{"compound": "monoclinic Ni2Rh2Ir", "space_group": "C2/m, no. 12", "system": "wavelength: 633, thickness: 10", "method": "r2SCAN", "CIELAB b*": 3, "C* (CIE L*C*h)": 3, "solar-weighted absorptance of a planar surface [%]": 21, "light transmittance τ_v of a layer of thickness 10 nm under daylight illumination [%]": 10, "width of the photon-energy range with indefinite permittivity [eV]": 0.00, "variation of reflectance R with polarisation at 633 nm [points]": 1}
{"compound": "tetragonal LaVSi", "space_group": "P4/nmm, no. 129", "method": "r2SCAN", "electronic DOS at the Fermi energy [per eV per atom]": 0.63}
{"compound": "tetragonal Ni15Al4Si", "space_group": "P4/mmm, no. 123", "method": "r2SCAN", "logarithmic volume derivative of the magnetic moment": 1.01, "bulk modulus B [GPa]": 209}
{"compound": "monoclinic Li3Bi2PuSe6", "space_group": "C2/m, no. 12", "method": "r2SCAN", "magnetic moment [μB per atom]": 0.00}
{"compound": "Li2UCl6", "space_group": "P-31c", "method": "r²SCAN+rVV10", "magnetic moment [μB per atom]": 0.22}
{"compound": "SrHf3N4", "space_group": "R-3m", "system": "(01-15) surface", "method": "r2SCAN", "vacuum work function [eV]": 2.78}
{"compound": "La2MgMoO6", "space_group": "P-1", "method": "r²SCAN+U", "electron mass 2° off the a-axis [m₀]": 1.7, "electron effective mass along [010] [m₀]": 2.8}
{"compound": "hexagonal Zr2AsP", "space_group": "P6_3/mmc, no. 194", "method": "r2SCAN", "theoretical VBM–CBM gap [eV]": 0.00}
{"compound": "ErVO4", "space_group": "I41/a", "method": "the study of doping limits (r²SCAN, against HSE06's band edges)", "n-type doping limit below the CBM [eV]": -0.31, "E_F − E_V at the p-type doping limit [eV]": 1.23}
{"compound": "CuGaSiSe4", "space_group": "I-4", "system": "at 600 K", "method": "r2SCAN", "intragranular κ_lat along the a axis (grain size 100 nm) [W/(m K)]": 1.8, "intragrain lattice thermal conductivity along b for a grain size of 100 nm [W/(m K)]": 1.8, "lattice thermal conductivity along the c axis within a single 100 nm grain [W/(m K)]": 2.5}
{"compound": "zinc-blende gallium(III) antimonide", "system": "erbium substituting for gallium, at the allowed chemical potentials that minimize its formation energy", "method": "r²SCAN+rVV10 with HSE06 band edges", "formation energy for E_F in the middle of the band gap [eV]": 2.22}
{"compound": "orthorhombic K2Ta2O3F6", "space_group": "Pnma, no. 62", "method": "r²SCAN shifted to the HSE06 gap", "zero-frequency electronic refractive index": 1.64, "ε_inf": 2.69, "index of refraction at 589 nm": 1.66, "long-wavelength birefringence": 0.030, "Δn at 589 nm": 0.036, "Abbe's number": 39}